Calculated properties

trigonal iron(III) chloride in P312 by r2SCAN+U+rVV10 -> E above hull 0.0 meV/atom, volumetric mass density 2.91 g/cc; vs measured: FeCl3 (R-3): density 2.898 g/cm³ (298 K)
CaCoRhAs2 in I-4m2 by r²SCAN -> 3d-projected electron count per Co site in the occupied bands 7.9, EF-referenced center of mass of the occupied Co 3d partial DOS -2.24 eV, 4d-projected electron count per Rh site in the occupied bands 8.4, EF-referenced center of mass of the occupied Rh 4d partial DOS -3.18 eV, 4s-projected electron count per As site in the occupied bands 1.7, EF-referenced center of mass of the occupied As 4s partial DOS -12.21 eV
tetragonal Y2GeMoO8 in I-4 by r2SCAN shifted to the HSE06 gap -> photon energy hν at the 1 per micron onset of direct absorption 4.03 eV, calculated onset–gap separation (E_onset − E_gap) 0.15 eV, photon energy hν at the 10 per micron onset of direct absorption 4.10 eV, α_dir(589 nm) 0.00 per μm, theoretical maximum power conversion efficiency of a 0.5 μm thick solar cell from direct absorption 0.0 %
rhombohedral BiFeO3 in R3c by HSE -> formation enthalpy -1.42 eV atom⁻¹
monoclinic Na2SrBr2Cl2 in C2/m by r2SCAN+rVV10 -> E above hull 92 meV/atom, cohesive energy Ec 3.60 eV atom⁻¹, volumetric mass density 3.01 g/cc
tetragonal intermetallic Y3LuZn2In2 in P-4m2 by GGA-PBEsol -> compression modulus 68 GPa
Tl2CaTa2O7 in C2/m by r2SCAN+rVV10 -> energy separation ΔE to the next valence band 0.14 eV
trigonal La6CoGe2S14 in P3 by r²SCAN -> E above hull 0.0 meV/atom, cohesive energy Ec 5.20 eV atom⁻¹, volumetric mass density 4.55 g/cc; vs measured: La6CoGe2S14 (hexagonal, P63): density 4.607 g/cm³ (X-ray)
Ca2CuGa in Fm-3m by HSE -> compression modulus 38 GPa
tetragonal intermetallic CeLi2In in P4/mmm by HSE03 -> calculated Eg 0.00 eV
triclinic C18H12Br2MnN6 in P-1 by r2SCAN with spin–orbit coupling -> magnetic anisotropy energy density 0.082 MJ/m³, MCA energy 0.23 meV per magnetic atom
monoclinic intermetallic Ni8Rh2Sn in C2/m by r²SCAN -> magnetisation μ0M 0.54 T, spin polarisation at the Fermi level -57 %